- PtNi2 (P-3m1): LDA (remark: another spin order may be lower) net moment 1.61 μB/formula unit